Calculated properties

- cubic Pb2ScTaO6 (Fm-3m): r2SCAN shifted to the HSE06 gap + spin-orbit coupling direct optical absorption onset E_onset at 10 μm⁻¹ 3.96 eV, direct absorption coefficient at 589 nm 0.00 per μm, photovoltaic efficiency limit of a 0.5 μm film from direct optical transitions 2.5 %